Simulation summary

| crystal | symmetry | theory | result |
|---|---|---|---|
| Pt<sub>2</sub>NiMgO<sub>6</sub> | Cmmm | r2SCAN+U | conduction-band effective mass along c 1.3 mₑ; electron effective mass along [010] 1.7 mₑ; electron effective mass along the a axis 5.1 mₑ |
| V<sub>2</sub>InCs<sub>3</sub>Cl<sub>9</sub> | C2/m | r2SCAN+U+rVV10 | electron effective mass at 18° from [101] 11 mₑ |
| Cd<sub>2</sub>SrK<sub>2</sub>S<sub>4</sub> | C2/m | r2SCAN+rVV10 | electron effective mass along [010] 0.27 mₑ; m<sub>e</sub>* (5° from [100]) 0.31 mₑ; effective mass of electrons at an angle of 5° to the normal of the ab plane 0.38 mₑ |
| BiSrO<sub>2</sub>I | Cmcm | r²SCAN | conduction-band effective mass along c 0.37 mₑ; electron effective mass along the a axis 0.45 mₑ; electron effective mass along [010] 3.0 mₑ |
| TaAgO<sub>3</sub> | Pnma | r²SCAN | electron effective mass along the a axis 0.46 mₑ; conduction-band effective mass along c 0.48 mₑ; electron effective mass along [010] 0.55 mₑ |
| V<sub>2</sub>PuSrO<sub>8</sub> | I-4m2 | r²SCAN | effective mass of conduction electrons within the a–b plane 11 mₑ; conduction-band effective mass along c 17 mₑ |
| Nb<sub>3</sub>CuO<sub>8</sub> | P2<sub>1</sub>/c | r²SCAN | m<sub>e</sub>* (7° from [100]) 3.4 mₑ; effective mass of electrons at an angle of 7° to the normal of the ab plane 4.6 mₑ; electron effective mass along [010] 15 mₑ |
| In2(CN2)3 | R-3c | r²SCAN | effective mass of conduction electrons within the a–b plane 1.4 mₑ; conduction-band effective mass along c 0.45 mₑ |